Computed values

As2 Se1 Sn6 Te3 (C2/m) / r²SCAN+rVV10 / elastic constant (C46): -6.9 GPa
C18H14CuN8 (P-1) / r²SCAN+rVV10 / elastic constant (C24): 1.6 GPa / elastic constant (C25): -5.1 GPa / elastic constant (C26): -5.7 GPa / elastic constant (C34): 0.8 GPa / elastic constant (C35): 4.3 GPa / elastic constant (C36): -0.8 GPa
Cr1 O8 V1 Y2 (F222) / r²SCAN+U and HSE06 / elastic constant (C44): 89.9 GPa / elastic constant (C55): 52.1 GPa / elastic constant (C66): 48.9 GPa
HoNiAl (P-62m) / r2SCAN / elastic constant (C11): 143 GPa / elastic constant (C12): 67.3 GPa / elastic constant (C13): 94.7 GPa / elastic constant (C33): 129 GPa / elastic constant (C44): 64.4 GPa
Ni2NbSn (P63/mmc) / r2SCAN / elastic constant (C11): 279 GPa / elastic constant (C12): 161 GPa / elastic constant (C13): 134 GPa / elastic constant (C33): 259 GPa / elastic constant (C44): 71.1 GPa
Ag1 As1 Ga2 Se2 (I-4m2) / r²SCAN+rVV10 / elastic constant (C11): 109 GPa / elastic constant (C12): 28.7 GPa / elastic constant (C13): 52.3 GPa / elastic constant (C33): 95.8 GPa / elastic constant (C44): 23.1 GPa / elastic constant (C66): 15.2 GPa
Ba2YTi3O8 (P4/mmm) / r²SCAN+U / elastic constant (C11): 313 GPa / elastic constant (C12): 162 GPa / elastic constant (C13): 58.9 GPa / elastic constant (C33): 175 GPa / elastic constant (C44): 58.2 GPa / elastic constant (C66): 109 GPa
C11H14N2O2 (C2/c) / r²SCAN+rVV10 / elastic constant (C11): 27.5 GPa / elastic constant (C12): 12.1 GPa / elastic constant (C13): 7.3 GPa / elastic constant (C22): 25.3 GPa / elastic constant (C23): 9.9 GPa / elastic constant (C33): 30.1 GPa
Co1 F6 Ge1 (R-3) / r²SCAN+U / elastic constant (C15): -11.0 GPa
Na1 O2 V1 (C2/m) / r²SCAN+U / elastic constant (C11): 232 GPa / elastic constant (C12): 67.0 GPa / elastic constant (C13): 68.0 GPa / elastic constant (C22): 323 GPa / elastic constant (C23): 51.9 GPa / elastic constant (C33): 223 GPa
F7 Sm1 Zr1 (P2_1) / r2SCAN / elastic constant (C44): 23.6 GPa / elastic constant (C55): 21.7 GPa / elastic constant (C66): 75.4 GPa / elastic constant (C15): 5.5 GPa / elastic constant (C25): 10.1 GPa / elastic constant (C35): -7.7 GPa
Rh1 Ru6 Ta5 (Immm) / r2SCAN / elastic constant (C11): 401 GPa / elastic constant (C12): 226 GPa / elastic constant (C13): 202 GPa / elastic constant (C22): 375 GPa / elastic constant (C23): 215 GPa / elastic constant (C33): 401 GPa